DFT results

Formula, Space group, Method, Remark, M_tot [μB per formula unit]
FeScO3, Pnma, HSE06 hybrid DFT, other calculations of this phase find no net moment, 5.0
MnLu2O4, Fd-3m, r2SCAN+U, -, 0.00
SrMgF4, Cmc21, PBE0, -, 0.00
AlNi6Nb, P4/mmm, r2SCAN meta-GGA, -, 0.00
CaNiPd3O8, R-3m, r2SCAN+U, -, 0.00
SnBaAs2, I-42d, DFT (PBE), -, 0.00
LuAgSeS, I41md, r2SCAN meta-GGA, -, 0.00
CuBiCsCl6, C2, r2SCAN+U+rVV10, -, 1.00
chalcopyrite AgTlS2, -, r2SCAN meta-GGA, -, 0.00
Ti3WN4, Pmm2, DFT-LDA, -, 0.00
Sn2Ni9Te2, I4mm, r2SCAN meta-GGA, -, 0.00
BiAgTe2, R-3m, HSE06 hybrid DFT, -, 0.00